Computed values

Formula, Space group, Theory, Result, observed
Ti6CuSb2, P-62m, r2SCAN meta-GGA, shear modulus μ 65.6 GPa; Young's modulus of elasticity 167 GPa; lateral contraction ratio ν 0.27; crystallographic density D_x 6.21 g/cm3; incompressibility K 119 GPa; universal anisotropy factor A_U 0.22, -
1T-HfS2, P-3m1, r2SCAN+rVV10, shear modulus μ 27.3 GPa; Young's modulus of elasticity 66.4 GPa; lateral contraction ratio ν 0.21; crystallographic density D_x 6.00 g/cm3; incompressibility K 29.4 GPa; universal anisotropy factor A_U 5.6, "density = 6 g/cm³ (hexagonal), bulk modulus = 31.9 GPa"
VIrSi, No. 62, r2SCAN meta-GGA, shear modulus μ 126 GPa; Young's modulus of elasticity 315 GPa; lateral contraction ratio ν 0.25; crystallographic density D_x 10.7 g/cm3; incompressibility K 206 GPa; universal anisotropy factor A_U 0.12, -
Cu11V6O26, P-1, r2SCAN+U+rVV10, shear modulus μ 46 GPa; Young's modulus of elasticity 117 GPa, -